DFT results

orthorhombic Hg(SCN)Cl (Pnma) was studied in derived from perturbation theory for the dielectric response (r²SCAN), where its birefringence within the layers equals 0.426.

Within derived from perturbation theory for the dielectric response (r²SCAN), monoclinic niobium oxide diiodide (C2) is found to have a birefringence within the layers of 0.408.